First-principles data

r2SCAN predicts that HfAl2Si in Cmcm has a real part ε_1 of the complex permittivity for 633 nm light of -0.12 and a dielectric loss factor ε″ at 633 nm wavelength of 39. r2SCAN+rVV10 gives As4GaSr4 in P4_2/nmc a real part ε_1 of the complex permittivity for 633 nm light of 7.6 and a dielectric loss factor ε″ at 633 nm wavelength of 2.7. r2SCAN predicts that AuC2GaHf4 in P-6m2 has a real part ε_1 of the complex permittivity for 633 nm light of 2.0 and a dielectric loss factor ε″ at 633 nm wavelength of 13. r2SCAN gives La4MgIn12 in Im-3m a real part ε_1 of the complex permittivity for 633 nm light of -14 and a dielectric loss factor ε″ at 633 nm wavelength of 19.